## Li3Ir (P6/mmm)
r²SCAN results
cell volume V (4 atoms): 54.12 Å³
volume per atom: 13.53 Å³